First-principles data

We ran r2SCAN meta-GGA on monoclinic ordered Hf$_{0.5}$Ti$_{0.5}$O$_{2}$ (P2/c, No. 13) and found that its adsorption energy of CO by r2SCAN is -0.65 eV, its adsorption energy of NH3 by r2SCAN is -1.51 eV and its adsorption energy of CO less that of NH3 by r2SCAN is 0.86 eV.
We ran r2SCAN meta-GGA on a (0001) slab of hexagonal Zr$_{2}$CTe (P6$_{3}$/mmc, No. 194) and found that its adsorption energy of CO by r2SCAN is -1.687 eV.